Calculated properties

orthorhombic BaZn<sub>2</sub>As<sub>2</sub>, electron carriers by r2SCAN + spin-orbit coupling (remark: The undoped crystal's own electrons and holes change the coefficient by 10 μV/K or more up to 10¹⁸ per cm³ at 600 K and up to 10¹⁹ at 900 K, and the second set's often at heavier doping and lower temperature too. Those values hang on the gap, and on giving electrons and holes the same relaxation time. r2SCAN usually makes a gap too narrow. HSE06 gives these bands a gap of 0.72 eV) → Seebeck coefficient (1e+18 cm⁻³ doping, 600 K) -447 uV/K, Seebeck coefficient (1e+19 cm⁻³ doping, 600 K) -296 uV/K, Seebeck coefficient (1e+20 cm⁻³ doping, 600 K) -128 uV/K
Ni<sub>5</sub>Cu<sub>2</sub>Zn<sub>2</sub> (C2/m) by DFT (r2SCAN) → Fermi-level DOS projected onto Ni 3d orbitals (per eV per Ni atom) 1.09, Fermi-level DOS projected onto Cu 3d orbitals (per eV per Cu atom) 0.18, Fermi-level DOS projected onto Zn 3d orbitals (per eV per Zn atom) 0.014